## Al3Cu2 (No. 164)
DFT-PBEsol results
298.15 K entropy: 141.50 J/(mol K)

## amorphous Ta65Ga35 oxide
r2SCAN+rVV10 results
remark: a learned potential made the glass
vibrational contribution to the entropy at 300 K: 2.47 k_B per atom
zero-point energy (ZPE): 71.8 meV/atom

## Co6VNb (No. 160)
DFT (r2SCAN) results
energy above the ground-state hull: 52 meV/atom
cohesive energy: 4.95 eV per atom
DOS(E_F): 0.81 per eV per atom
γ_band: 15.20 mJ/(mol K²)
calculated density: 9.02 g/cm³

## Ga2Cu9Ge (No. 123)
DFT (r2SCAN) results
energy above the ground-state hull: 22 meV/atom
cohesive energy: 3.77 eV per atom
DOS(E_F): 0.28 per eV per atom
γ_band: 8.0 mJ/(mol K²)
calculated density: 8.88 g/cm³

## ZnCo2Hf2 (No. 71)
PBEsol+DMFT results
Sommerfeld coefficient γ: 11.125 mJ/(mol K²)

## Cu2Pd3Ca (No. 191)
DFT (r2SCAN) results
energy above the ground-state hull: 44 meV/atom
cohesive energy: 4.07 eV per atom
DOS(E_F): 0.37 per eV per atom
γ_band: 5.16 mJ/(mol K²)
calculated density: 8.01 g/cm³

## MoNb8 (No. 139)
DFT (r2SCAN) results
energy above the ground-state hull: 6 meV/atom
cohesive energy: 6.37 eV per atom
DOS(E_F): 1.24 per eV per atom
γ_band: 26.37 mJ/(mol K²)
calculated density: 8.73 g/cm³

## ordered Mg2.5Zn0.5N2 (No. 59)
DFT (r2SCAN) results
phonon entropy at 50 K: 3.0 J/(mol K)
phonon entropy at 100 K: 15.5 J/(mol K)
phonon entropy at 200 K: 51.0 J/(mol K)
phonon entropy at 298 K: 84.5 J/(mol K)
phonon entropy at 600 K: 159.5 J/(mol K)
phonon entropy at 1000 K: 220.5 J/(mol K)

## Cd2PdNd (No. 63)
DFT (r2SCAN) results
energy above the ground-state hull: 0.0 meV/atom
DOS(E_F): 0.40 per eV per atom
γ_band: 3.80 mJ/(mol K²)
calculated density: 8.78 g/cm³

## NiIrMnMo (No. 47)
PBEsol+DMFT results
Sommerfeld coefficient γ: 36.296 mJ/(mol K²)

## Hf3O (No. 167)
DFT (r2SCAN) results
energy above the ground-state hull: 6 meV/atom
cohesive energy: 6.94 eV per atom
DOS(E_F): 0.25 per eV per atom
γ_band: 2.36 mJ/(mol K²)
calculated density: 13.36 g/cm³
formation energy per atom including spin-orbit coupling: -1.457 eV per atom

## CsCu3O2 (P-3m1)
DFT (r2SCAN) results
phonon entropy at 50 K: 40.2 J/(mol K)
phonon entropy at 100 K: 87.6 J/(mol K)
phonon entropy at 200 K: 154.2 J/(mol K)
phonon entropy at 298 K: 201.6 J/(mol K)
phonon entropy at 600 K: 296.4 J/(mol K)
phonon entropy at 1000 K: 370.2 J/(mol K)

## AuAgTlS2 (No. 13)
DFT (r2SCAN) results
energy above the ground-state hull: 65 meV/atom
cohesive energy: 3.05 eV per atom
DOS(E_F): 0.43 per eV per atom
γ_band: 5.05 mJ/(mol K²)
calculated density: 8.06 g/cm³
formation energy per atom including spin-orbit coupling: -0.163 eV per atom

## Rh5MnHf6 (No. 71)
DFT (r2SCAN) results
energy above the ground-state hull: 58 meV/atom
cohesive energy: 6.47 eV per atom
DOS(E_F): 0.80 per eV per atom
γ_band: 22.8 mJ/(mol K²)
calculated density: 13.39 g/cm³
formation energy per atom including spin-orbit coupling: -0.764 eV per atom

## LaRuAl (Pnma)
DFT (r2SCAN) results
energy above the ground-state hull: 66 meV/atom
cohesive energy: 5.11 eV per atom
DOS(E_F): 0.63 per eV per atom
γ_band: 4.44 mJ/(mol K²)
calculated density: 7.18 g/cm³

## MoZrSe4 (No. 187)
PBEsol+DMFT results
remark: doubtful: differences from other cells or methods may come from unequal k-meshes, smearings or other settings
Sommerfeld coefficient γ: 2.760 mJ/(mol K²)

## Zr6CN (No. 163)
DFT (r2SCAN) results
energy above the ground-state hull: 67 meV/atom
cohesive energy: 6.56 eV per atom
DOS(E_F): 0.80 per eV per atom
γ_band: 15.12 mJ/(mol K²)
calculated density: 6.36 g/cm³

## CoRuSc2 (No. 123)
PET-OMAD-S (machine-learned potential) results
lowest optical phonon frequency at Γ (imaginary shown as negative): 142.6 cm-1
linear CTE α_avg (300 K): 9.196 ×10⁻⁶ K⁻¹
in-plane (⊥ c) coefficient of linear thermal expansion at 300 K: 8.932 ×10⁻⁶ K⁻¹
linear thermal expansivity along c at 300 K: 9.726 ×10⁻⁶ K⁻¹
mean Gruneisen parameter ⟨γ⟩ (300 K): 1.428
C_P(T = 300 K): 93.96 J/(mol K)

## RuV3 (No. 225)
PBEsol+DMFT results
Sommerfeld coefficient γ: 6.172 mJ/(mol K²)

## TiFePd2 (P4/mmm)
DFT (r2SCAN) results
energy above the ground-state hull: 61 meV/atom
cohesive energy: 4.82 eV per atom
DOS(E_F): 0.49 per eV per atom
γ_band: 4.64 mJ/(mol K²)
calculated density: 9.22 g/cm³

## SnCo5Mn2B2 (No. 127)
DFT (r2SCAN) results
energy above the ground-state hull: 82 meV/atom
cohesive energy: 4.72 eV per atom
DOS(E_F): 0.49 per eV per atom
γ_band: 11.6 mJ/(mol K²)
calculated density: 8.29 g/cm³
formation energy per atom including spin-orbit coupling: -0.144 eV per atom

## Ba3Si4 (No. 136)
DFT (r2SCAN) results
constant-volume heat capacity at 50 K: 66.5 J/(mol K)
constant-volume heat capacity at 100 K: 113.4 J/(mol K)
constant-volume heat capacity at 200 K: 149.8 J/(mol K)
constant-volume heat capacity at 298 K: 161.7 J/(mol K)
constant-volume heat capacity at 600 K: 171.5 J/(mol K)
constant-volume heat capacity at 1000 K: 173.6 J/(mol K)

## Ni2Al3 with zinc occupying 3 out of 8 nickel sites and antimony occupying 6 out of 12 aluminum sites
DFT (r2SCAN) results
remark: it fails the test of stability
volume change vs. the unreacted elements: -3.85 %
enthalpy of formation: -0.124 eV/atom
reaction energy for formation from competing phases: 0.26 eV/atom

## NiCo2Ta (No. 119)
DFT (r2SCAN) results
energy above the ground-state hull: 39 meV/atom
cohesive energy: 5.67 eV per atom
DOS(E_F): 0.51 per eV per atom
γ_band: 4.76 mJ/(mol K²)
calculated density: 12.23 g/cm³
formation energy per atom including spin-orbit coupling: -0.160 eV per atom

## CaRuPd2Ga4 (R-3m)
DFT (r2SCAN) results
energy above the ground-state hull: 96 meV/atom
cohesive energy: 4.04 eV per atom
DOS(E_F): 0.31 per eV per atom
γ_band: 5.76 mJ/(mol K²)
calculated density: 7.57 g/cm³

## Hf6Pt7Al16 (Fm-3m)
DFT (r2SCAN) results
constant-volume heat capacity at 50 K: 174 J/(mol K)
constant-volume heat capacity at 100 K: 377 J/(mol K)
constant-volume heat capacity at 200 K: 580 J/(mol K)
constant-volume heat capacity at 298 K: 650 J/(mol K)
constant-volume heat capacity at 600 K: 705 J/(mol K)
constant-volume heat capacity at 1000 K: 716 J/(mol K)

## InAu2Pd9 (No. 123)
DFT (r2SCAN) results
energy above the ground-state hull: 10 meV/atom
cohesive energy: 4.05 eV per atom
DOS(E_F): 0.96 per eV per atom
γ_band: 27.2 mJ/(mol K²)
calculated density: 12.96 g/cm³
formation energy per atom including spin-orbit coupling: -0.211 eV per atom

## Zn3Sc (No. 63)
DFT (r2SCAN) results
energy above the ground-state hull: 5 meV/atom
cohesive energy: 2.46 eV per atom
DOS(E_F): 0.41 per eV per atom
γ_band: 3.88 mJ/(mol K²)
calculated density: 6.18 g/cm³

## Ca55Al45 metallic glass (at.%)
DFT (r2SCAN) results
remark: a learned potential made the glass
Fermi-level density of states: 0.57 per eV per atom
band-structure Sommerfeld coefficient γ_band: 1.6 ×10⁻⁴ k_B/K per atom

## Mn4GaSi3 (R3)
PBEsol+DMFT results
Sommerfeld coefficient γ: 72.192 mJ/(mol K²)

## ordered Mg0.5Zn0.5Se (No. 160)
r2SCAN+rVV10 results
constant-volume heat capacity at 50 K: 15.6 J/(mol K)
constant-volume heat capacity at 100 K: 30.6 J/(mol K)
constant-volume heat capacity at 200 K: 42.8 J/(mol K)
constant-volume heat capacity at 298 K: 46.4 J/(mol K)
constant-volume heat capacity at 600 K: 49.0 J/(mol K)
constant-volume heat capacity at 1000 K: 49.6 J/(mol K)

## VNbMoP3 (R3)
PBEsol+DMFT results
Sommerfeld coefficient γ: 9.114 mJ/(mol K²)